Computed values

With DFT (r2SCAN), we obtain for a neutral Ta monovacancy in ZrTaN (#129) (μ_Ta at the Ta-rich limit) a formation energy of 2.72 eV.

With WC, we obtain for Zr<sub>3</sub>W (#71) a density of states within about 0.2 eV of the Fermi level of 1.094 states/eV per atom and a mean Fermi velocity of 3.621 10⁵ m/s.

Calculations on Zr<sub>8</sub>Cu<sub>3</sub>Ag (#123) with DFT (r2SCAN) yield a wavelength (dip in reflectance) of 600 nm and a reflectance (dip in reflectance) of 55 %.

With r2SCAN+rVV10, we obtain for CsCr<sub>5</sub>Te<sub>8</sub> (#12) a bulk modulus of 41 GPa.

With r2SCAN and r2SCAN+rVV10, we obtain for In3AsP2 (Cc) (remark: signs depend on the cell's orientation) a Pockels coefficient (r33) of 3.13 pm/V, a Pockels coefficient (r21) of 2.21 pm/V, a Pockels coefficient (r62) of 2.21 pm/V, a Pockels coefficient (r11) of -2.20 pm/V, a Pockels coefficient (r42) of -1.58 pm/V and a Pockels coefficient (r23) of -1.58 pm/V.

Calculations on Rh4ZnGe2 (P4/mmm) with DFT (r2SCAN) yield a field gradient Vzz (Rh) of 0.90 ×10²¹ V/m², a field gradient's asymmetry (Rh) of 0.22, a field gradient Vzz (Zn) of 0.42 ×10²¹ V/m², a field gradient's asymmetry (Zn) of 0.00, a quadrupole coupling size (Zn) of 1.22 MHz and a highest NQR line (Zn) of 0.367 MHz.

Calculations on Sc-site Mg in ScVO<sub>4</sub> (#63) with r2SCAN with HSE06 band edges yield an emission width at 300 K (electron capture at charge 0) of 0.74 eV.

With HSE06 with spin–orbit coupling, we obtain for electrons in Ba2HfO4 (I4/mmm) a highest power factor over relaxation time (with a coefficient of at least 100 microvolt per K, 300 K) of 3.2 ×10¹⁰ W/(m K² s) and a highest power factor over relaxation time (with a coefficient of at least 100 microvolt per K, 600 K) of 24 ×10¹⁰ W/(m K² s).